According to r²SCAN+rVV10, AlB2-type yttrium disilicide (11-20) on trigonal BaMg2As2(0001) has a shortest distance across of 2.76 Å and an interface dipole of 0.41 eV.

According to r²SCAN+rVV10, La2CaSrTe4 (P2/m, #10) has a mean Bader charge (Sr) of 1.41 e, a mean Bader charge (Ca) of 1.44 e, a mean Bader charge (La) of 1.55 e and a mean Bader charge (Te) of -1.49 e.

At the r2SCAN level, YBaSi4N7 (P6_3mc, #186) shows a mean Bader basin volume (Ba) of 21.9 Å³, a mean Bader basin volume (Y) of 12.1 Å³, a mean Bader basin volume (Si) of 3.5 Å³ and a mean Bader basin volume (N) of 15.6 Å³.

At the r2SCAN level, Zn2Cu8Si (C2/m, #12) shows an interband ε2 (3 eV) of 10 and an interband ε2 (5 eV) of 6.5.

At the r²SCAN with HSE06 band edges level, N on O's site in La2W2O9 (P-1) (site 2i at 0.49 0.15 0.72) (remark: further charges may be stable) shows a transition level above valence band (+3/+2) of 1.43 eV, a transition level below conduction band (+3/+2) of 3.06 eV, a transition level above valence band (+2/+1) of 1.62 eV, a transition level below conduction band (+2/+1) of 2.87 eV, a transition level above valence band (+1/-1) of 2.07 eV and a transition level below conduction band (+1/-1) of 2.41 eV.

At the r2SCAN level, Ag2RhCa6 (P-62m, #189) shows a mean Bader basin volume (Ca) of 17.4 Å³, a mean Bader basin volume (Rh) of 52.2 Å³ and a mean Bader basin volume (Ag) of 49.5 Å³.

At the r²SCAN+rVV10 level, α2-Ti3Al(0001) on rhombohedral aluminum fluoride (10-11) shows a shortest distance across of 2.04 Å and an interface dipole of -1.79 eV.

At the LDA level, Sc2GeTe (P3m1, #156) (25% unlike-species pairs, P3m1 ordering) shows a calculated band gap of 0.00 eV.

At the r2SCAN level, Zr3Zn3Al2 (Cmcm) shows an energy of formation of -0.42 eV/atom.

At the HSE06 level, S_Cl in LiH2OCl (Pmma, #51) (sublattice concentration 1/8) shows a substitution energy of 3.14 eV.

According to r2SCAN, La2B2C3 (C2/m, #12) has a mean Bader basin volume (La) of 21.3 Å³, a mean Bader basin volume (B) of 5.1 Å³ and a mean Bader basin volume (C) of 20.5 Å³.

At the r²SCAN+rVV10 level, non-crystalline Al0.39Zn0.35In0.26O1.325 (remark: a learned potential made the glass) shows an electronic dielectric constant of 3.66 and a static dielectric constant of 12.5.